Within r2SCAN, orthorhombic CILa2N3 (Cmmm, #65) is found to have a formation enthalpy of -1.39 eV per atom.
monoclinic ordered Pb2Te2Se0.5S0.5 (P2/m, #10) was studied in LDA, where its formation enthalpy equals -0.23 eV per atom.
tetragonal As3In5N2 (I-4m2, #119) was studied in r2SCAN, where its formation enthalpy equals -0.12 eV per atom.
Within rVV10, trigonal PtS3Se3Ti2 (P3m1, #156) is found to have a formation enthalpy of -0.96 eV per atom.
hexagonal MnTiZr6 (P-6m2, #187) was studied in PBEsol, where its formation enthalpy equals 0.10 eV per atom.
Within r2SCAN+U, tetragonal NpO4Tl2 (I4/mmm, #139) is found to have a formation enthalpy of -2.08 eV per atom.
Sc3BiAsO (P21/m) was studied in r2SCAN, where its formation enthalpy equals -1.81 eV per atom.
rhombohedral PtW4 (R-3m, #166) was studied in PBEsol, where its formation enthalpy equals 0.15 eV per atom.